First-principles data

BaSr2Cd4 [Immm] / DFT-r2SCAN / principal component of the electric field gradient at the barium site -1.30 ×10²¹ V/m² / quadrupole asymmetry parameter for barium 0.62 / Ba NQCC (absolute value) 7.40 MHz / highest ν_NQR(Ba) 3.93 MHz / principal component of the electric field gradient at the strontium site 0.51 ×10²¹ V/m² / quadrupole asymmetry parameter for strontium 0.40
BiTe2Br4 [P-1], Se substituting for Te (site 2 of 2), 1 in 8 / HSE06+D3(BJ) (remark: doubtful: it includes the strain energy of another functional's geometry) / substitution energy E_sub 0.08 eV
MgPdZn6 [C2/m] / DFT-r2SCAN / mean atomic volume 15.2 Å³ per atom
Au3ZrTe4 [P-43m] / r2SCAN+rVV10 / principal component of the electric field gradient at the zirconium site 0.00 ×10²¹ V/m² / principal component of the electric field gradient at the tellurium site -25.0 ×10²¹ V/m² / quadrupole asymmetry parameter for tellurium 0.00
NbFeGe [Amm2] / DFT-r2SCAN / modulus of rigidity 86.0 GPa / E 221 GPa / Poisson's ratio (μ) 0.29 / volumetric mass density 8.36 g/cm3 / incompressibility K 173 GPa / universal elastic anisotropy index 0.66
Na2CaPuBr8 [P2/m] / r2SCAN+rVV10 / E_hull 37 meV per atom / cohesive energy 3.47 eV atom⁻¹ / volumetric mass density 4.19 g/cm3 / formation energy E_f calculated with spin–orbit coupling (SOC) -1.805 eV atom⁻¹
Ca2InNbO6 [P21/c], at 600 K / DFT-r2SCAN / force from third-order IFCs as % of that from second-order IFCs at classical thermal displacements 22 / four-phonon share of heat-carrying phonon scattering in per cent 17 / tunnelling contribution as a percentage of thermal conductivity 33
LaIn4 [Imma] / DFT-r2SCAN / ΔEf -0.48 eV atom⁻¹
Sm2CdGe2 [P4/mbm] / DFT-r2SCAN / real part of the relative permittivity at 633 nm 14 / dielectric loss factor ε″ at 633 nm wavelength 20
CuAg4Au4 [I4/mmm] / DFT-r2SCAN / modulus of rigidity 28.8 GPa / E 80.4 GPa / Poisson's ratio (μ) 0.40 / volumetric mass density 14.1 g/cm3 / incompressibility K 130 GPa / universal elastic anisotropy index 1.1
AlGa2PAs2 [I-4m2], +3% uniaxial strain along [100] / SevenNet-l3i5 (machine-learned potential) / mean atomic volume 22.9 Å³ per atom
Ba3Cu4Sb4 [C2/m] / r2SCAN+rVV10 / second-order elastic constant C46 -0.2 GPa
InSiPS2 [P222] / DFT-r2SCAN / ΔEf -0.58 eV atom⁻¹
Ag2AlTi2S6 [C2/m] / DFT-r2SCAN / principal component of the electric field gradient at the silver site -15.5 ×10²¹ V/m² / quadrupole asymmetry parameter for silver 0.33 / principal component of the electric field gradient at the aluminum site 1.61 ×10²¹ V/m² / quadrupole asymmetry parameter for aluminum 0.14 / Al NQCC (absolute value) 5.72 MHz / highest ν_NQR(Al) 1.71 MHz
Ta3As [I-4] / DFT-r2SCAN / ρλ product along the least favorable axis 39.5 ×10⁻¹⁶ Ω m²
Sr3CaPo4 [Cmmm] / DFT-HSE06 / theoretical band gap 2.16 eV